DFT results

Within r2SCAN with HSE06 band edges, magnesium on the indium site in Cu2InAlSe4 (#82) is found to have a (0/-1) thermodynamic transition level above the valence band edge of 0.08 eV and a (0/-1) thermodynamic transition level below the conduction band edge of 1.39 eV.
A magnesium self-interstitial in LiMg4Os2H13 (#194) was studied in r2SCAN with HSE06 band edges (remark: further charges may be stable), where its (+2/0) thermodynamic transition level above the valence band edge equals 3.78 eV and its (+2/0) thermodynamic transition level below the conduction band edge equals 0.81 eV.
Within r2SCAN with HSE06 band edges, lanthanum on the barium site in Ba2GaNbO6 (#225) (remark: further charges may be stable) is found to have a (+1/0) thermodynamic transition level above the valence band edge of 4.09 eV.
Within DFT (r2SCAN), silicon on the indium site adjacent to sulfur on the phosphorus site in zinc-blende indium monophosphide is found to have a (+2/+1) thermodynamic transition level above the valence band edge of 1.04 eV.
Al on Mg's site in Mg2TaN3 (C2/m) (site 2d at 0 0.5 0.5) was studied in hybrid DFT (HSE06), where its (+1/0) thermodynamic transition level above the valence band edge equals 2.13 eV and its (+1/0) thermodynamic transition level below the conduction band edge equals 0.00 eV.
Fluorine on the sulfur site in greenockite (cadmium monosulfide) was studied in DD-RSH-CAM, where its (+1/-1) thermodynamic transition level above the valence band edge equals 2.66 eV and its (+1/-1) thermodynamic transition level below the conduction band edge equals 0.16 eV.
F on S's site in WMoS4 (P-3m1) (site 2d at 1/3 2/3 0.31) was studied in r2SCAN+rVV10 with HSE06 band edges, where its (0/-1) thermodynamic transition level above the valence band edge equals 1.26 eV and its (0/-1) thermodynamic transition level below the conduction band edge equals 0.09 eV.
A germanium-on-bismuth antisite in Bi12GeO20 (#197) was studied in r2SCAN with HSE06 band edges, where its (+1/-1) thermodynamic transition level above the valence band edge equals 2.28 eV and its (+1/-1) thermodynamic transition level below the conduction band edge equals 1.35 eV.
Within r2SCAN with HSE06 band edges, Sn on Al's site in wurtzite AlN (P63mc) is found to have a (+1/-1) thermodynamic transition level above the valence band edge of 4.58 eV and a (+1/-1) thermodynamic transition level below the conduction band edge of 1.02 eV.
Co on Mg's site in SrMg3SiN4 (I41/a) (site 16f at 0.02 0.41 0.56) was studied in r2SCAN with HSE06 band edges, where its (-1/-2) thermodynamic transition level above the valence band edge equals 3.48 eV and its (-1/-2) thermodynamic transition level below the conduction band edge equals 0.28 eV.
Within r2SCAN with HSE06 band edges, a silver self-interstitial in K2Ag4S3 (#12) is found to have a (+1/0) thermodynamic transition level above the valence band edge of 0.86 eV and a (+1/0) thermodynamic transition level below the conduction band edge of 0.02 eV.
A vacancy on the scandium sublattice in calcium scandium oxide (#227) was studied in hybrid DFT (HSE06), where its (+1/0) thermodynamic transition level above the valence band edge equals 1.36 eV, its (+1/0) thermodynamic transition level below the conduction band edge equals 4.21 eV, its (0/-1) thermodynamic transition level above the valence band edge equals 1.49 eV, its (0/-1) thermodynamic transition level below the conduction band edge equals 4.08 eV, its (-1/-2) thermodynamic transition level above the valence band edge equals 1.50 eV and its (-1/-2) thermodynamic transition level below the conduction band edge equals 4.07 eV.
Within r2SCAN+rVV10 with HSE06 band edges, a vacancy on the cadmium sublattice in MgHg2Cd2Se5 (#119) is found to have a (+2/-1) thermodynamic transition level above the valence band edge of 0.34 eV, a (+2/-1) thermodynamic transition level below the conduction band edge of 0.64 eV, a (-1/-2) thermodynamic transition level above the valence band edge of 0.47 eV and a (-1/-2) thermodynamic transition level below the conduction band edge of 0.51 eV.
Within hybrid DFT (HSE06), tungsten on the hafnium site in hafnium(IV) oxide (#29) (remark: further charges may be stable) is found to have a (+2/+1) thermodynamic transition level above the valence band edge of 2.80 eV, a (+2/+1) thermodynamic transition level below the conduction band edge of 3.28 eV, a (+1/0) thermodynamic transition level above the valence band edge of 3.22 eV, a (+1/0) thermodynamic transition level below the conduction band edge of 2.86 eV, a (0/-1) thermodynamic transition level above the valence band edge of 4.61 eV and a (0/-1) thermodynamic transition level below the conduction band edge of 1.48 eV.
Within DD-RSH-CAM, an indium-on-cadmium antisite in AgCd2InS4 (#121) is found to have a (+1/0) thermodynamic transition level above the valence band edge of 2.27 eV and a (+1/0) thermodynamic transition level below the conduction band edge of 0.03 eV.
An interstitial hydrogen atom in potassium calcium trifluoride (#62) was studied in hybrid DFT (HSE06), where its (+1/-1) thermodynamic transition level above the valence band edge equals 6.31 eV and its (+1/-1) thermodynamic transition level below the conduction band edge equals 2.66 eV.
Germanium on the arsenic site in ZB indium monoarsenide was studied in r2SCAN+rVV10 with HSE06 band edges, where its (0/-1) thermodynamic transition level above the valence band edge equals 0.12 eV and its (0/-1) thermodynamic transition level below the conduction band edge equals 0.31 eV. When InAs (F-43m) is measured, the defect level above the valence band is 0.014 eV (for Ge, acceptor) and the defect level above the valence band is 14 meV (for Ge, acceptor, As site).
Within r2SCAN with HSE06 band edges, vanadium on the tin site in tetragonal strontium tin oxide is found to have a (+1/0) thermodynamic transition level above the valence band edge of 2.54 eV, a (+1/0) thermodynamic transition level below the conduction band edge of 0.94 eV, a (0/-1) thermodynamic transition level above the valence band edge of 3.38 eV and a (0/-1) thermodynamic transition level below the conduction band edge of 0.09 eV.
Interstitial Ag in amorphous SnO2 (mean over sites) was studied in DFT (r2SCAN) (remark: the same calculation in HSE06 failed its lab check; a learned potential made the glass), where its (+2/+1) thermodynamic transition level above the valence band edge equals 0.51 eV.
A vacancy on the oxygen sublattice in MgZn3O4 (#8) (2a (0.31, 0, 0.3)) was studied in DD-RSH-CAM (remark: further charges may be stable), where its (+2/0) thermodynamic transition level above the valence band edge equals 3.07 eV and its (+2/0) thermodynamic transition level below the conduction band edge equals 1.66 eV.
Within r2SCAN with HSE06 band edges, carbon on the oxygen site in La4SiO8 (#62) (4c position, (x, y, z) = (0.34, 0.25, 0.76)) (remark: further charges may be stable) is found to have a (+4/+3) thermodynamic transition level above the valence band edge of 2.31 eV, a (+4/+3) thermodynamic transition level below the conduction band edge of 3.40 eV, a (+3/0) thermodynamic transition level above the valence band edge of 2.67 eV, a (+3/0) thermodynamic transition level below the conduction band edge of 3.03 eV, a (0/-1) thermodynamic transition level above the valence band edge of 2.73 eV and a (0/-1) thermodynamic transition level below the conduction band edge of 2.97 eV.
Er on Ca's site in antiperovskite Ca3SnO (Pm-3m) was studied in hybrid DFT (HSE06) (remark: 4f levels left out), where its (+1/0) thermodynamic transition level above the valence band edge equals 0.37 eV and its (+1/0) thermodynamic transition level below the conduction band edge equals 0.00 eV.
An interstitial hydrogen atom in Zn5Te4S (#44) was studied in hybrid DFT (HSE06), where its (+1/-1) thermodynamic transition level above the valence band edge equals 1.11 eV and its (+1/-1) thermodynamic transition level below the conduction band edge equals 0.86 eV.
Within r2SCAN with HSE06 band edges, europium on the lanthanum site in La2ScAlO6 (#14) is found to have a (0/-1) thermodynamic transition level above the valence band edge of 3.00 eV and a (0/-1) thermodynamic transition level below the conduction band edge of 2.91 eV.